compound & space group & case & theory & result \\
\hline
(C$_2$H$_6$OS)(CH$_2$Cl$_2$) & #2 & - & r2SCAN+rVV10 & mean electron mass 2.30 electron masses \\
Fe$_3$GaTi$_2$ & #194 & - & r2SCAN meta-GGA & magnetisation 0.53 T; spin polarisation at Fermi level 7 % \\
C15 Co$_2$Ti & #227 & Pb atom occupying a Co lattice site, sublattice concentration 1/16 & LDA+SOC & density of states within about 0.4 eV of the Fermi level 1.552 states/eV per atom; net spin moment of the cell 0.019 μB; largest spin moment on one atom 0.005 μB \\
RuCuAl2 & P4/mmm & 99Ru Mössbauer spectrum & r2SCAN meta-GGA & isomer shift against Ru metal (Ru) -0.39 mm/s; quadrupole coupling (Ru) -0.35 mm/s; field gradient Vzz (Ru) -4.53 ×10²¹ V/m²; field gradient's asymmetry (Ru) 0.00 \\
Bi$_4$Cs$_3$RbSn$_4$ & #8 & uniaxial [001] strain of -4.5% & DFT (PBEsol) & volume 40.9 Å³ per atom \\
AgAu$_4$Ga$_3$La$_2$ & #115 & - & r2SCAN meta-GGA & states at the Fermi level per eV per atom of its element (La 5d) 0.89; states at the Fermi level per eV per atom of its element (La 4f) 0.097; states at the Fermi level per eV per atom of its element (Ag 4d) 0.070; states at the Fermi level per eV per atom of its element (Au 5d) 0.10; states at the Fermi level per eV per atom of its element (Ga 4s) 0.041; states at the Fermi level per eV per atom of its element (Ga 4p) 0.61 \\
Fe2NiGa & F-43m & (110) surface, ending in Fe2NiGa over Fe2NiGa & r2SCAN meta-GGA & work function 4.82 eV \\
LuS$_3$Sc$_2$ & #164 & - & HSE06 hybrid DFT & energy of formation -2.02 eV per atom \\